Eu-Pd-Tl compound Eu₂PdTl in P4/mmm, no. 123 by r²SCAN -> ΔEf -0.57 eV per atom
Y₂PSe in P4/mmm, no. 123 by r²SCAN -> ΔEf -2.01 eV per atom
rubidium potassium tantalum oxide RbKTa₂O₆ in R3m, no. 160 by r²SCAN -> ΔEf -2.88 eV per atom
Pd-Ag-Au compound PdAg₂Au in P4/mmm, no. 123 by r²SCAN -> ΔEf -0.12 eV per atom
K₃VO₈ in I4̄2m, no. 121 by r2SCAN+rVV10 -> ΔEf -1.49 eV per atom
lithium niobium silicide Li₂Nb₃Si₄ in Amm2, no. 38 by GGA-PBEsol -> ΔEf -0.41 eV per atom
Zr-Os-Sn compound ZrOsSn in P6̄2m, no. 189 by r²SCAN -> ΔEf -0.45 eV per atom
Ge₃F₈ in C2/m, no. 12 by r²SCAN -> ΔEf -2.37 eV per atom
scandium chromium carbide ScCrC₂ in Pmmn, no. 59 by GGA-PBE -> ΔEf -0.32 eV per atom
calcium platinum phosphide CaPtP in P6₃/mmc, no. 194 by r²SCAN -> ΔEf -1.26 eV per atom
Cs2CaCoO4 in P21/m by r2SCAN+U -> ΔEf -1.85 eV per atom
LiNaB₄O₇ in Fdd2, no. 43 by r²SCAN -> ΔEf -2.57 eV per atom
ZnB2S4 in I-4 by r²SCAN -> ΔEf -0.60 eV per atom
B2N in I-4m2 by r²SCAN -> ΔEf -0.20 eV per atom
titanium manganese nickel antimonide TiMnNiSb in P4/nmm, no. 129 by r2SCAN+rVV10 -> ΔEf -0.33 eV per atom
neodymium lead antimonide NdPbSb₂ in Pmmn, no. 59, non-spin-polarized by r2SCAN+rVV10 -> ΔEf -0.71 eV per atom